DFT results

monoclinic CdGa6Al (Pm, #6)
functional: r2SCAN+rVV10
cell volume V (Z = 1): 158.1 Å³

orthorhombic Mn3NiAl4 (Pmmm, #47)
functional: PET-OMat-S (machine-learned potential)
unit cell volume: 100.3 Å³
number of formula units Z: 1
volume per atom: 12.54 Å³